First-principles data

[PBEsol on HSE06 bands with spin–orbit coupling] tetragonal SnSi7 (space group P-4m2), +0.5% isotropic strain within the (001) plane (remark: doubtful): electron mobility averaged over all directions at 300 K = 798.4 cm²/Vs, average electron mobility in the strained plane at 300 K = 1158 cm²/Vs, electron mobility μe normal to the strain plane at 300 K = 78.20 cm²/Vs, orientation-averaged mobility of holes at 300 K = 2250 cm²/Vs, mean mobility of holes parallel to the strained plane at 300 K = 2395 cm²/Vs, μh (300 K, perpendicular to the strained plane) = 1959 cm²/Vs
[PBEsol on HSE06 bands with spin–orbit coupling] tetragonal GaAl2N3 (space group I4/mmm), -1.6% isotropic strain within the (001) plane: electron mobility averaged over all directions at 300 K = 252.5 cm²/Vs, average electron mobility in the strained plane at 300 K = 284.2 cm²/Vs, electron mobility μe normal to the strain plane at 300 K = 189.1 cm²/Vs
[PBEsol on HSE06 bands with spin–orbit coupling] rhombohedral BSe (boron monoselenide) (space group R-3m), +2% isotropic strain within the (0001) plane: electron mobility averaged over all directions at 300 K = 334.8 cm²/Vs, average electron mobility in the strained plane at 300 K = 365.6 cm²/Vs, electron mobility μe normal to the strain plane at 300 K = 273.2 cm²/Vs, orientation-averaged mobility of holes at 300 K = 385.1 cm²/Vs, mean mobility of holes parallel to the strained plane at 300 K = 264.7 cm²/Vs
[PBEsol on HSE06 bands with spin–orbit coupling] rhombohedral NaBiSeTe (space group R3m) (remark: doubtful): electron mobility averaged over all directions at 300 K = 169.1 cm²/Vs, μe,ab (300 K) = 223.5 cm²/Vs, μn (∥ c, T = 300 K) = 60.18 cm²/Vs